Computed values

At the PBEsol with the coupling to phonons level, NbW<sub>2</sub>B<sub>4</sub> in No. 71 shows a Sommerfeld coefficient of 7.92 mJ/(mol K²).
At the PBEsol with the coupling to phonons level, ScMoC<sub>2</sub> in No. 166 shows a Sommerfeld coefficient of 7.87 mJ/(mol K²).
At the PBEsol with the coupling to phonons level, Ca<sub>2</sub>GaSi<sub>3</sub> in No. 156 shows a Sommerfeld coefficient of 11.42 mJ/(mol K²).
At the PBEsol with the coupling to phonons level, Ta<sub>2</sub>NbRu in No. 225 shows a Sommerfeld coefficient of 6.79 mJ/(mol K²).
At the PBEsol with the coupling to phonons level, La<sub>2</sub>Ir<sub>2</sub>I in No. 166 shows a Sommerfeld coefficient of 9.05 mJ/(mol K²).
At the PBEsol with the coupling to phonons level, Cu<sub>2</sub>Be in No. 139 shows a Sommerfeld coefficient of 2.22 mJ/(mol K²).
According to PBEsol with the coupling to phonons, PdAuSb<sub>2</sub> in No. 164 has a Sommerfeld coefficient of 5.58 mJ/(mol K²).
At the PBEsol with the coupling to phonons level, Ni<sub>3</sub>InSnS<sub>2</sub> in No. 166 shows a Sommerfeld coefficient of 10.52 mJ/(mol K²).
At the PBEsol with the coupling to phonons level, CaBN in No. 63 shows a Sommerfeld coefficient of 2.08 mJ/(mol K²).
According to PBEsol with the coupling to phonons, Nb3Be2 in P4/mbm has a Sommerfeld coefficient of 18.16 mJ/(mol K²).
At the PBEsol with the coupling to phonons level, LaPtSi in I41md shows a Sommerfeld coefficient of 8.53 mJ/(mol K²).
According to PBEsol with the coupling to phonons, CuAs in No. 194 has a Sommerfeld coefficient of 3.50 mJ/(mol K²).